Task: estimate the r²SCAN+U result for alluaudite-type AgCo₃(HPO₄)₂(PO₄).
Answer: NV (300 K) 5.4e+20 cm^-3, ΔE to next VB (same spin) 0.02 eV and absolute energy difference between the majority- and minority-spin VBMs 0.02 eV

Task: estimate the r²SCAN+U result for Y₂NiAlO₆ (P2₁/c, no. 14).
Answer: NV (300 K) 1.6e+20 cm^-3, ΔE to next VB (same spin) 0.00 eV and absolute energy difference between the majority- and minority-spin VBMs 0.45 eV